Calculated properties

crystal  symmetry  system  theory  result
monoclinic CsGaTiO$_{4}$  Cm, no. 8  -  r2SCAN  largest phonon frequency in the Brillouin zone 964 1/cm; zone-center wavenumber ν$_{LO}$ of the highest longitudinal mode 964 1/cm; mean phonon frequency 334 1/cm; Θ$_{D}$ from the first moment of the phonon DOS 641 K; largest phonon DOS gap 152 1/cm; phonon zero-point energy E$_{ZP}$ 62.2 meV per atom
15R-barium manganite  -  neutral manganese vacancy, site 6c at 0 0 0.36, Mn-rich  r²SCAN+U  defect formation enthalpy ΔH$_{f}$ 8.5 eV
triclinic C$_{14}$H$_{16}$N$_{2}$OPd  P$\bar{1}$, no. 2  -  r²SCAN+rVV10  H–C nearest-neighbor distance 1.08 Å; C–O nearest-neighbor distance 1.24 Å; N–C nearest-neighbor distance 1.33 Å; Pd–C nearest-neighbor distance 2.03 Å
trigonal Cr$_{2}$Os$_{6}$C  P$\bar{3}$m1, no. 164  -  r2SCAN  density 18.43 g cm⁻³; atomisation energy per atom 7.01 eV atom⁻¹; density of states at the Fermi level 0.612 per eV per atom
WFe14Al  P4/mmm  -  r²SCAN + SOC  magnetic anisotropy energy density -1.60 MJ/m³; magneto-crystalline anisotropy energy E$_{MCA}$ -0.14 meV per magnetic atom; spin-only magnetisation 2.07 T
tetragonal CsNa$_{2}$Cd$_{2}$F$_{7}$  I4/mmm, no. 139  -  r2SCAN  average Bader charge of Cs 0.92 e; average Bader charge of Na 0.90 e; average Bader charge of Cd 1.49 e; average Bader charge of F -0.81 e
rhombohedral Ni$_{2}$ScSnO$_{6}$  R3, no. 146  -  r²SCAN+U  magnetization 0.33 T; spin polarization of the density of states at the Fermi level 100 %
rhombohedral Rh$_{2}$Cu$_{3}$  R$\bar{3}$m, no. 166  on the lattice of Au2Cu3  AM05+SOC  theoretical E$_{gap}$ 0.0 eV
orthorhombic YScCmSbO$_{7}$  Imma, no. 74  -  r2SCAN  spacing between the uppermost valence band and the next one of like spin 0.45 eV
trigonal Sc$_{2}$Pd$_{3}$Ga  P$\bar{3}$m1, no. 164  -  r2SCAN  imaginary part of the interband dielectric function at 3 eV 7.4; imaginary part of the interband dielectric function at 5 eV 12
orthorhombic CrThS$_{3}$  Pnma, no. 62  -  r2SCAN  formation energy from the elements -1.8 eV atom⁻¹
monoclinic BiNb$_{3}$O$_{9}$  Pc, no. 7  -  HSE06, of the electrons alone, at long wavelengths  real part of the refractive index 2.264; Δn 0.100
InAlAs2  R3m  interstitial As, in the growth that favours it most  r²SCAN+rVV10 with HSE06 band edges  formation energy E$_{f}$ of the defect with charge +1 for a Fermi level at the top of the valence band 2.33 eV; formation energy E$_{f}$ of the defect with charge 0 for a Fermi level at the top of the valence band 2.74 eV; formation energy E$_{f}$ of the defect with charge -1 for a Fermi level at the top of the valence band 3.46 eV
monoclinic Y$_{3}$HfSb$_{4}$  P2/c, no. 13  -  r²SCAN+rVV10  occupation n_4d per Y atom 2.1; occupation n_5d per Hf atom 2.9; normalized first moment of the occupied Hf 5d projected density of states about E$_{F}$ -3.03 eV; occupation n_5s per Sb atom 1.5; normalized first moment of the occupied Sb 5s projected density of states about E$_{F}$ -9.83 eV; occupation n_5p per Sb atom 3.9
monoclinic NiRh$_{4}$Ir$_{2}$Pt$_{2}$  C2/m, no. 12  Mössbauer signal from 193Ir nuclei  r2SCAN  Ir IS vs. Ir metal 0.35 mm/s
Ti2Pt8Si  Immm  -  r2SCAN  unscreened plasma frequency 1.87 eV; Fermi velocity v$_{F}$ (rms) 3.21 ×10⁵ m/s; ρ$_{0λ}$ product 53.7 ×10⁻¹⁶ Ω m²; smallest principal plasma frequency 1.74 eV; maximum plasma frequency 2.04 eV; electrical resistivity times electron mean free path (ρ·λ) for transport along the best axis 39.4 ×10⁻¹⁶ Ω m²
monoclinic CoPt$_{3}$  C2/m, no. 12  -  r2SCAN  Co 3d contribution to N(E$_{F}$) in states per eV per Co atom 1.03; Pt 5d contribution to N(E$_{F}$) in states per eV per Pt atom 0.84
Cr(110)–SnO monolayer interface  -  -  r²SCAN+rVV10  energy per unit area to separate the interface into unrelaxed slabs 1.819 J m-2; vertical separation d$_{z}$ at the interface 2.451 Å; work function Φ of the contact 5.022 eV; E$_{vac}$(with sheet) − E$_{vac}$(without sheet) -1.138 eV
C2H6Zn  P21/c  at 2 GPa  HSE12s  theoretical E$_{g}$ (direct) 5.706 eV
hexagonal MoS$_{2}$(0001) covered by cubic SrF$_{2}$(111)  -  -  r²SCAN+rVV10 with HSE06 band edges  hole barrier from SrF$_{2}$ into MoS$_{2}$ -3.60 eV; electron barrier from MoS$_{2}$ into SrF$_{2}$ 4.02 eV
NbRuZn4  F-43m  -  r2SCAN  incompressibility 170 GPa
UZrRh6  P4/mmm  -  r2SCAN  electronic density of states at the Fermi level N(E$_{F}$) 0.66 per eV per atom
monoclinic CoMnSeO$_{6}$  C2/c, no. 15  at 300 K  r²SCAN+U  median mean free path of heat-carrying phonons 48 nm; median speed of heat-carrying phonons 4.1 km/s; κ-weighted median phonon relaxation time 11 ps
Ca3Ti2O7  Cmc21  -  r2SCAN  pressure shift rate of the highest-frequency vibrational mode 6.7 cm-1/GPa; Grüneisen parameter γ$_{i}$ of the highest-wavenumber mode 1.28; bulk modulus 155 GPa